Computed values

We ran DFT (r2SCAN) on Nb4GaC2 (R-3m) and found that its atomic volume is 14.4 Å3/atom.
We ran DFT (r2SCAN) on Sr3Pd7B2 (R-3m) and found that its electron–phonon coupling constant λ is 0.16, its percentage of the electron-phonon coupling constant λ from the three lowest branches is 17 %, its superconducting transition temperature is 0.00 K, its anisotropic Tc is 0.00 K, its γ (with electron-phonon mass enhancement) is 7.1 mJ/(K² mol of formula units) and its total density of states at EF (spin up + spin down) is 0.22 per eV per atom.
We ran DFT (r2SCAN) on RhPd2Al3 (P-3m1) and found that its lightness (L*) is 71, its CIELAB a* is 12, its CIELAB b* is 17 and its chroma C* is 20.
When glassy Al0.58Y0.42O1.5 is calculated with r2SCAN+rVV10 (remark: a learned potential made the glass), the mass density (ρ) is 4.110 g/cm3, the Young's modulus (Y) is 120.849 GPa, the mean number of nearest neighbours around a cation is 5.271, the average bond length is 2.060 Å and the formation energy per atom is -3.503 eV/atom.
We ran DFT (r2SCAN) on thallium(I) nitrite (P3_121) and found that its hole effective mass in the ab plane is 3.5 m0 and its effective mass of holes in the c direction is 2.1 m0.
When YRuPtSi2 (I-4m2) is calculated with DFT (r2SCAN), the density of states at the Fermi level is 0.39 per eV per atom.
We ran perturbation theory (r2SCAN) on vanadium(V) oxide (Cc) (temperature: 900, bands: hse06, carriers: electrons, doping: 19) and found that its high-frequency dielectric constant used as input to AMSET is 5.5.
We ran hybrid DFT (HSE06) on a random alloy of ZnSnxSi1−xP2 (x = 0.5) (I-42d) and found that its computed energy band gap is 1.95 eV.
We ran DFT (r2SCAN) on La2Ni4InSi3 (P-4m2) and found that its lightness (L*) is 74, its CIELAB a* is -1, its CIELAB b* is 7 and its chroma C* is 7.
We ran DFT (r2SCAN) on Y3Pd12Al (P4/mmm) and found that its average QTAIM charge of Y is 1.73 e, its average QTAIM charge of Pd is -0.57 e and its average QTAIM charge of Al is 1.68 e.
When CoNi3Si8 (Pm-3m) is calculated with DFT (r2SCAN), the ε′(633 nm) is 10 and the imaginary relative permittivity (2nk) at 633 nm is 8.8.
We ran r2SCAN+D3(BJ) on Te2O3F2 (P-1) (-1% equibiaxial strain in (001)) and found that its minimum optical phonon frequency ω_min at the Γ point (imaginary modes negative) is 77.90 cm-1.
When Y2BeO4 (Pnma) is calculated with DFT (r2SCAN), the modulus of elasticity in shear is 64.3 GPa, the Young's modulus (Y) is 163 GPa, the Poisson's ratio is 0.27, the calculated density is 4.58 g/cm3, the bulk modulus is 111 GPa and the universal anisotropy index A^U is 0.59.
We ran DFT (r2SCAN) on CaYAgGe (F-43m) and found that its ⟨V_Bader⟩(Ca) is 13.8 Å3, its ⟨V_Bader⟩(Y) is 17.4 Å3, its ⟨V_Bader⟩(Ag) is 29.0 Å3 and its ⟨V_Bader⟩(Ge) is 33.2 Å3.
We ran DFT (r2SCAN) on Mg2PdPt (I4/mmm) and found that its Vzz at the Mg nucleus is -0.48 ×10²¹ V/m², its magnesium electric field gradient (EFG) asymmetry parameter is 0.00, its modulus of the magnesium nuclear quadrupole coupling e²Qq/h is 2.32 MHz, its frequency of the uppermost Mg NQR line is 0.696 MHz, its Vzz at the Pd nucleus is 4.75 ×10²¹ V/m² and its palladium electric field gradient (EFG) asymmetry parameter is 0.00.
When the LaVO4(001)/RuSb2(010) heterojunction is calculated with r2SCAN+rVV10 with HSE06 band edges, the valence band offset Ev(LaVO4) − Ev(RuSb2) is -3.51 eV and the conduction band offset Ec(LaVO4) − Ec(RuSb2) is 1.09 eV.
We ran DFT-PBEsol on a (1 1 0)-oriented CrTh2N3 surface (Immm) and found that its electron work function is 2.92 eV.
When LaMnN3 (Cmcm) is calculated with DFT (r2SCAN), the net magnetization is 0.00 μB/atom.
We ran DFT (r2SCAN) on HfZrZn2Al (Amm2) and found that its number of 5d electrons per hafnium atom in filled states is 3.5, its occupied Hf 5d band center relative to the Fermi level is -1.91 eV, its number of 4d electrons per zirconium atom in filled states is 3.4, its occupied Zr 4d band center relative to the Fermi level is -1.71 eV, its number of 3d electrons per zinc atom in filled states is 9.9 and its occupied Zn 3d band center relative to the Fermi level is -7.35 eV.
We ran hybrid DFT (HSE06) on LiAgPb2Br6 (R3) (on the lattice of LiAgPb2Cl6) and found that its computed Eg (direct) is 4.029 eV.
We ran DFT (r2SCAN) on Ba3Mg4Sn4 (Immm) and found that its ε′(633 nm) is 18 and its imaginary relative permittivity (2nk) at 633 nm is 25.
We ran r2SCAN-L on Ru2Al3 (I4/mmm) (-1% uniaxial strain along [100]) and found that its computed energy band gap is 0.00 eV.
When Sr4Pd3Pt (Pmm2) is calculated with DFT (r2SCAN), the ρ × λ (worst axis) is 124 ×10⁻¹⁶ Ω m².
We ran DFT (r2SCAN) on the 119Sn Mössbauer spectrum of Dy2Ni2Sn (P4/mbm) and found that its Sn IS vs. CaSnO3 or SnO2 is 1.74 mm/s, its Mössbauer quadrupole splitting of tin is -0.83 mm/s, its Vzz at the Sn nucleus is 10.0 ×10²¹ V/m² and its tin electric field gradient (EFG) asymmetry parameter is 0.00.